DFT results

monoclinic HfO2 (space group P21/c) was studied in r2SCAN meta-GGA, where its lowest optical phonon frequency at Γ (imaginary shown as negative) equals 112.8 cm-1, its average lattice thermal conductivity at 300 K equals 12.44 W m⁻¹ K⁻¹ and its directionally averaged lattice thermal conductivity at 300 K without isotope scattering equals 12.48 W m⁻¹ K⁻¹. When it is measured, the thermal conductivity is 1.67 W/(m K) (monoclinic, 311 K). Y2RhSbO7 (space group Imma) was studied in r2SCAN meta-GGA, where its phonon free energy at 50 K equals 68 meV/atom, its phonon free energy at 100 K equals 67 meV/atom, its phonon free energy at 200 K equals 59 meV/atom, its phonon free energy at 298 K equals 44 meV/atom, its phonon free energy at 600 K equals -38 meV/atom and its phonon free energy at 1000 K equals -202 meV/atom. Hafnium-site vanadium in HfCa2O4 (space group Pbam) was studied in r2SCAN with HSE06 band edges, where its unpaired electron number in the q = +1 state equals 0.00, its unpaired electron number in the q = 0 state equals 1, its unpaired electron number in the q = -1 state equals 2 and its unpaired electron number in the q = -2 state equals 3. Within r2SCAN meta-GGA, Zn8NbHf3 (space group P3m1) is found to have a 5d-projected local density of states at the Fermi level per eV per hafnium atom of 0.88, a 4d-projected local density of states at the Fermi level per eV per niobium atom of 1.36 and a 3d-projected local density of states at the Fermi level per eV per zinc atom of 0.015.